{"formula": "InThLa₆", "sg": "Fm3̄m", "xc": "r2SCAN+rVV10", "net moment [μB/formula unit]": 0.00}
{"formula": "Mn₂LaBa₃O₈", "sg": "Amm2", "xc": "DFT-r2SCAN", "remark": "the magnetic order is undecided", "total magnetic moment per formula unit [μB]": 7.0}
{"formula": "Ni₃Pt₂Mo₃Mn₂", "sg": "P4/mmm", "xc": "DFT-PBEsol", "remark": "doubtful: a reported test of magnetic order or of stability may not show what is said of it; another spin order may be lower", "magnetic moment [μB/formula unit]": 7.56}
{"formula": "RuCo2Ni", "sg": "R3m", "xc": "DFT-PBEsol", "remark": "another spin order may be lower", "net magnetic moment per f.u. [Bohr magnetons]": 3.28}
{"formula": "Au₂FeCuO₆", "sg": "C2/c", "xc": "r2SCAN+U", "net moment per formula unit [μB]": 0.00}
{"formula": "Pb₃Cs₅F₁₅", "sg": "R3m", "xc": "r2SCAN+rVV10", "net magnetic moment [μB per formula unit]": 0.00}
{"formula": "Cr₄C₃N", "sg": "R3m", "xc": "DFT-r2SCAN", "total magnetic moment [μB/formula unit]": 0.00}
{"formula": "Li₃PS₄", "sg": "Cmc2₁", "xc": "r2SCAN+rVV10", "total magnetic moment per formula unit [μB]": 0.00}